With r2SCAN+rVV10 and r2SCAN, we obtain for SbBO3 in Cc (remark: signs depend on the cell's orientation) a piezo constant e31 of -0.18 C/m², a piezo constant e32 of -0.36 C/m², a piezo constant e33 of -1.02 C/m² and a piezo constant e35 of 0.10 C/m².
With r2SCAN+U and HSE06, we obtain for VZrSi₂O₇ in #5 (remark: signs depend on the cell's orientation) a piezo constant e34 of 0.19 C/m² and a piezo constant e36 of -0.03 C/m².
Calculations on MgGeF₄ in #5 with r2SCAN+rVV10 and r2SCAN (remark: signs depend on the cell's orientation) yield a piezo constant e34 of 0.19 C/m² and a piezo constant e36 of -0.29 C/m².
Calculations on AlFeGd₃S₇ in #173 with r2SCAN and HSE06 (remark: signs depend on the cell's orientation) yield a piezo constant e14 of -0.02 C/m², a piezo constant e15 of 0.11 C/m², a piezo constant e31 of 0.00 C/m² and a piezo constant e33 of -1.04 C/m².
Calculations on Mo₂Gd₅O₁₂ in #1 with r2SCAN+U and HSE06 (remark: signs depend on the cell's orientation) yield a piezo constant e31 of 0.11 C/m², a piezo constant e32 of 0.02 C/m², a piezo constant e33 of -0.05 C/m², a piezo constant e34 of 0.01 C/m², a piezo constant e35 of 0.01 C/m² and a piezo constant e36 of -0.01 C/m².
With r2SCAN+rVV10 and r2SCAN, we obtain for Bi₂Se₂S in #160 (remark: signs depend on the cell's orientation) a piezo constant e15 of -0.21 C/m², a piezo constant e22 of 0.17 C/m², a piezo constant e31 of -0.12 C/m² and a piezo constant e33 of -0.21 C/m².
With r²SCAN, we obtain for AlAgSiO₄ in #82 (remark: signs depend on the cell's orientation) a piezo constant e14 of -0.20 C/m², a piezo constant e15 of -0.09 C/m², a piezo constant e31 of -0.18 C/m² and a piezo constant e36 of -0.22 C/m².
Calculations on SnMnLi₂S₄ in #33 with r2SCAN and HSE06 (remark: signs depend on the cell's orientation) yield a piezo constant e15 of 0.13 C/m², a piezo constant e24 of 0.12 C/m², a piezo constant e31 of 0.17 C/m², a piezo constant e32 of 0.17 C/m² and a piezo constant e33 of -0.32 C/m².
With r²SCAN, we obtain for GaMg₂SbO₆ in #146 (remark: signs depend on the cell's orientation) a piezo constant e11 of -0.10 C/m², a piezo constant e14 of 0.08 C/m², a piezo constant e15 of 0.41 C/m², a piezo constant e22 of 0.24 C/m², a piezo constant e31 of 0.00 C/m² and a piezo constant e33 of 0.47 C/m².
With r²SCAN, we obtain for Bi₂RuNiZr₂ in #122 (remark: signs depend on the cell's orientation) a piezo constant e14 of 0.64 C/m² and a piezo constant e36 of 0.71 C/m².
Calculations on melilite-type Be₂Gd₂GeO₇ with r2SCAN and HSE06 (remark: signs depend on the cell's orientation) yield a piezo constant e14 of 0.23 C/m² and a piezo constant e36 of 0.20 C/m².
Calculations on Bi6ZnO8(SO4)2 in C2 with r²SCAN (remark: signs depend on the cell's orientation) yield a piezo constant e14 of 0.11 C/m², a piezo constant e16 of 0.12 C/m², a piezo constant e21 of 0.47 C/m², a piezo constant e22 of 1.29 C/m², a piezo constant e23 of 0.74 C/m² and a piezo constant e25 of 0.04 C/m².
Experimentally, CdTe (F-43m) has a piezoelectric coefficient e14 of 0.0335 C/m² (zincblende, magnitude). Calculations on zinc-blende cadmium telluride with r2SCAN+rVV10 and r2SCAN (remark: signs depend on the cell's orientation) yield a piezo constant e14 of 0.09 C/m².
With r²SCAN, we obtain for ordered Sc₀.₂₅Al₀.₇₅N in #8 (remark: signs depend on the cell's orientation) a piezo constant e11 of -0.96 C/m², a piezo constant e12 of 0.44 C/m², a piezo constant e13 of 0.03 C/m², a piezo constant e15 of -1.00 C/m², a piezo constant e24 of 0.31 C/m² and a piezo constant e26 of 0.15 C/m².
With r²SCAN, we obtain for GaCd₂AgS₄ in #121 (remark: signs depend on the cell's orientation) a piezo constant e14 of -0.34 C/m² and a piezo constant e36 of -0.21 C/m².
With r2SCAN+rVV10 and r2SCAN, we obtain for Zn₂CdMgTe₄ in #121 (remark: signs depend on the cell's orientation) a piezo constant e14 of 0.05 C/m² and a piezo constant e36 of 0.02 C/m².
Calculations on Bi2OSe2 in Cmc21 with r2SCAN+rVV10 and r2SCAN (remark: signs depend on the cell's orientation) yield a piezo constant e15 of -1.11 C/m², a piezo constant e24 of -0.20 C/m², a piezo constant e31 of -0.74 C/m², a piezo constant e32 of -0.16 C/m² and a piezo constant e33 of -1.30 C/m².
With r²SCAN, we obtain for ZrIrBi in F-43m (remark: signs depend on the cell's orientation) a piezo constant e14 of -0.47 C/m².
With r²SCAN, we obtain for Ag₂SrGeSeS₃ in #1 (remark: signs depend on the cell's orientation) a piezo constant e31 of -0.10 C/m², a piezo constant e32 of -0.01 C/m², a piezo constant e33 of 0.36 C/m², a piezo constant e34 of 0.08 C/m², a piezo constant e35 of -0.01 C/m² and a piezo constant e36 of -0.12 C/m².
With r²SCAN, we obtain for KSr₄B₃O₉ in #40 (remark: signs depend on the cell's orientation) a piezo constant e15 of 0.03 C/m², a piezo constant e24 of -0.16 C/m², a piezo constant e31 of -0.08 C/m², a piezo constant e32 of 0.03 C/m² and a piezo constant e33 of 0.15 C/m².
Calculations on Ca₄GeSe₅ in #79 with r2SCAN+rVV10 and r2SCAN (remark: signs depend on the cell's orientation) yield a piezo constant e14 of 0.16 C/m², a piezo constant e15 of -0.47 C/m², a piezo constant e31 of -0.21 C/m² and a piezo constant e33 of -0.19 C/m².
With r²SCAN, we obtain for LiNbO3-type magnesium metastannate (remark: signs depend on the cell's orientation) a piezo constant e15 of 0.07 C/m², a piezo constant e22 of 0.10 C/m², a piezo constant e31 of -0.36 C/m² and a piezo constant e33 of -0.44 C/m².
With r2SCAN+U and HSE06, we obtain for nickel stannate in #161 (remark: signs depend on the cell's orientation) a piezo constant e15 of 0.23 C/m², a piezo constant e22 of 0.13 C/m², a piezo constant e31 of -0.02 C/m² and a piezo constant e33 of -0.53 C/m².
With r²SCAN, we obtain for ZnInGaSeS3 in P1 (remark: signs depend on the cell's orientation) a piezo constant e21 of 0.02 C/m², a piezo constant e22 of 0.02 C/m², a piezo constant e23 of 0.02 C/m², a piezo constant e24 of -0.09 C/m², a piezo constant e25 of -0.16 C/m² and a piezo constant e26 of 0.01 C/m².